TaPd9Zn2 [P4/mmm] by r2SCAN meta-GGA => optical dielectric constant (real part, 633 nm) 1.3, ε_2 at 633 nm 42